Simulation summary

crystal; symmetry; system; method; remark; result
YCoAl3; Pnma, orthorhombic; -; DFT (r2SCAN); -; "Vzz at the Y nucleus 6.02 ×10²¹ V/m²; asymmetry parameter of the electric field gradient at Y 0.65; Vzz at the Co nucleus 3.23 ×10²¹ V/m²; asymmetry parameter of the electric field gradient at Co 0.84; Co quadrupolar coupling magnitude 32.8 MHz; highest pure quadrupole resonance frequency of cobalt 6.50 MHz"
BaAg5(0001) (P6/mmm) contact on MgAl2O4(111) (Fd-3m); -; -; r2SCAN+rVV10 with HSE06 band edges; this method failed a lab check: a barrier's change between two metals on one substrate; "barrier height ΦBn 3.76 eV; barrier height ΦBp 3.51 eV"
Sc2(SeO3)2(SeO4); P21/c, monoclinic; -; r2SCAN shifted to the HSE06 gap; -; "energy at which direct absorption first reaches 1 per micrometre 5.76 eV; computed onset energy in excess of the band gap Eg 0.10 eV; energy at which direct absorption first reaches 10 per micrometre 6.05 eV; direct contribution to the absorption coefficient at 589 nm 0.00 per μm; ideal solar cell efficiency for a 0.5 μm thick absorber with direct absorption only 0.0 %"
MnIr3; P63/mmc, hexagonal; -; DFT (r2SCAN); -; "absolute value of the spin moment μS at the Mn site (SOC included) 3.32 Bohr magnetons; absolute value of the spin moment μS at the Ir site (SOC included) 0.15 Bohr magnetons"
Bi4V2O11; Cm, monoclinic; n-type carriers; r2SCAN+SOC; -; "S (900 K, doping 1e+18 cm⁻³) -738 μV K⁻¹; S (900 K, doping 1e+19 cm⁻³) -540 μV K⁻¹; S (900 K, doping 1e+20 cm⁻³) -343 μV K⁻¹; S (900 K, doping 1e+21 cm⁻³) -160 μV K⁻¹"
ZnBeS2; P3m1, trigonal; -; DFT (r2SCAN); -; "root-mean-square displacement of Zn along one axis at 298 K 0.094 angstrom; root-mean-square displacement of Be along one axis at 298 K 0.094 angstrom; root-mean-square displacement of S along one axis at 298 K 0.081 angstrom"
I41md NbAs(101) on P-6m2 GaSe(0001); -; -; r2SCAN+rVV10 with HSE06 band edges; this method failed a lab check: a barrier's change between two metals on one substrate; "barrier height ΦBn 0.448 eV; barrier height ΦBp 1.33 eV"
monoclinic HfO2; -; complex of a Ca-on-Hf substitution and a F-on-O substitution (Ca_Hf–F_O); hybrid DFT (HSE06); the host may rearrange around Ca_Hf(0); binding energy for neutral defects (isolated defects minus complex) 4.79 eV
Li5TcO6; C2/m, monoclinic; -; DFT (r2SCAN); without LO-TO splitting; maximum zone-center phonon frequency (no LO-TO splitting) 763 cm-1
CoGeF6; R-3, rhombohedral; -; r2SCAN+U; -; largest sphere-integrated spin magnetisation 2.67 Bohr magnetons
tetragonal LaOF; -; at 600 K; DFT (r2SCAN); -; "lattice heat conductivity 3.5 W/mK; isotopically pure lattice thermal conductivity 3.5 W/mK; lattice thermal conductivity of a polycrystal with 100 nm grains 2.9 W/mK; lattice thermal diffusivity αL 1.4 mm²/s; constant-volume heat capacity 2.47 MJ/(m³ K); anharmonic phonon linewidth as a percentage of phonon frequency (weighted by heat capacity) 5.5"
BaLaBS4; P21/m, monoclinic; -; DFT (r2SCAN); -; "Fröhlich α (electrons) 3.09; stabilisation energy of the electron polaron 77 meV; electron polaron mass 1.8 mₑ; Frohlich coupling strength for holes 3.39; hole polaron stabilization energy 89 meV; average LO phonon energy 24 meV"